{"formula": "P4/mmm MnIr(101) on Pnma YAlO3(110), fit 3", "xc": "r2SCAN+rVV10", "minimum interfacial distance [Å]": 1.96, "interface dipole potential [eV]": 1.56}
{"formula": "tetragonal MoO2 (100)/cubic CdTe (110) interface", "xc": "r2SCAN+rVV10", "minimum interfacial distance [Å]": 3.17, "interface dipole potential [eV]": 0.785}
{"formula": "orthorhombic CuTe (001)/orthorhombic Si2N2O (110) interface", "xc": "r2SCAN+rVV10", "minimum interfacial distance [Å]": 2.85, "interface dipole potential [eV]": -1.00}
{"formula": "Pnma Ir2Si(010) on P-4m2 InGaSb2(100) [zincblende (110)]", "xc": "r2SCAN+rVV10", "minimum interfacial distance [Å]": 2.43, "interface dipole potential [eV]": 1.06}